Computed values

Formula & Space group & Case & Theory & Remark & Result \\
\hline
BaSn2Te3 & P-3m1 & P-3m1 atomic arrangement with 17% mixed pairs & HSE06 & - & calculated band gap 0.79 eV \\
BaSrZnAl & R3m & - & r2SCAN+rVV10 & - & unscreened intraband plasma energy 2.39 eV; minimum principal-axis bare plasma energy ħω_p,min 1.60 eV; energy of the lowest-lying plasmon 9.29 eV; −Re(ε)/Im(ε) at a wavelength of 633 nm 0.83; solar absorptivity of the opaque material 42 %; T_vis of a 10 nm film 52 % \\
EuPb & P4/mmm & - & r²SCAN & - & Eu-5d N(E_F) per eV per Eu atom 0.30; Eu-4f N(E_F) per eV per Eu atom 0.19; Pb-6s N(E_F) per eV per Pb atom 0.027; Pb-6p N(E_F) per eV per Pb atom 0.30 \\
CsAlPH & P63mc & - & r²SCAN & - & EFG tensor eigenvalue V_zz for Cs -16.1 ×10²¹ V/m²; EFG asymmetry parameter η at the Cs site 0.00; magnitude of the Cs quadrupole coupling constant 1.34 MHz; max. NQR freq. (Cs) 0.286 MHz; EFG tensor eigenvalue V_zz for Al -0.59 ×10²¹ V/m²; EFG asymmetry parameter η at the Al site 0.00 \\
MgNiMnO(PO4)2 & Pnma & - & r2SCAN+U & - & magnitude of the Ni quadrupole coupling constant 12.2 MHz; max. NQR freq. (Ni) 6.45 MHz; EFG tensor eigenvalue V_zz for Mn -5.05 ×10²¹ V/m²; EFG asymmetry parameter η at the Mn site 0.82; magnitude of the Mn quadrupole coupling constant 40.3 MHz; max. NQR freq. (Mn) 11.0 MHz \\
SnP2Se3S3 & R3 & - & r2SCAN+rVV10 & - & calculated band gap of the monolayer 1.19 eV; calculated monolayer direct band gap 1.27 eV; calculated single-layer band gap including spin-orbit interaction 1.19 eV \\
Ba4Si3Br2 & P21/c & - & r2SCAN+rVV10 & - & bulk modulus B 34 GPa \\
Pt3O4 & Pm-3n & - & r²SCAN & - & magnetic moment per atom 0.00 μB per atom \\
K3NpSb2Se6 & C2/m & - & r2SCAN+rVV10 & - & E_above_hull 16 meV atom⁻¹; crystal binding energy relative to isolated atoms 3.59 eV atom⁻¹; density 5.05 g/cm^3; heat of formation with spin-orbit effects included -1.125 eV atom⁻¹ \\
cubic pyrochlore Y2Ge2O7 & - & Ir incorporated on the Ge sublattice (IrGe) & the study of a defect (r2SCAN, against HSE06's band edges) & - & E_f(defect) at E_F = (E_V + E_C)/2 for the most favorable chemical potentials 0.61 eV \\
Bi2O2Se & I4/mmm & Re incorporated on the Bi sublattice (ReBi), 1 of 18 replaced & r2SCANh & doubtful: the result may have an error that comes from the set-up or the analysis & highest spin magnetic moment among all atomic sites 1.065 μB \\
zinc-blende BP & F-43m & holes & PBEsol on HSE06 bands + SOC & - & all-valley density-of-states mass m_DOS at 300 K 0.92 m_0; band-edge effective density of states at T = 300 K 2.2 ×10¹⁹ per cm³; modeled Seebeck coefficient at a carrier concentration of 1 × 10¹⁸ cm⁻³ and 300 K 440 uV/K; modeled (S²σ)_max at 300 K 120 μW/(cm K²); electronic contribution to the dielectric constant 8.30; static dielectric constant ε_0 8.4 \\